Calculated properties

With r²SCAN+U, we obtain for orthorhombic calcium magnesium cobalt fluoride CaMgCo2F8 in Cmmm (remark: has imaginary modes; without LO-TO splitting) an ω_max(Γ) of 505 cm⁻¹.

With PET-MAD-S 1.6 (machine-learned potential), we obtain for rhombohedral radium palladium bromide RaPdBr6 in R-3m (remark: without LO-TO splitting) an ω_max(Γ) of 223 cm⁻¹.

Calculations on rhombohedral bismuth aluminum fluoride BiAlF6 in R-3 (under 4 GPa pressure) with PET-MAD-S 1.6 (machine-learned potential) (remark: without LO-TO splitting) yield an ω_max(Γ) of 581 cm⁻¹.

With PET-MAD-S 1.6 (machine-learned potential), we obtain for hexagonal cesium silver gold selenide Cs2AgAuSe2 in P-6m2 (remark: without LO-TO splitting) an ω_max(Γ) of 153 cm⁻¹.